Simulation summary

Formula  Space group  Functional  Refractive index in the long-wavelength limit  Clamped-ion dielectric permittivity ε(∞)  Refractive index at 589 nm  Δn (long-wavelength limit)  Double refraction for 589 nm light  Abbe number
AmB2O4Cl  P-1  r2SCAN shifted to the HSE06 gap  1.78  3.18  1.81  0.040  0.044  36